| Crystal | Symmetry | Case | Functional | Electronic heat capacity coefficient γ [mJ/(mol K²)] |
|---|---|---|---|---|
| Zn$_5$Pd$_4$Rh | P4/mmm | +3% [001] uniaxial strain, lateral dimensions fixed | PBEsol+DMFT | 8.09 |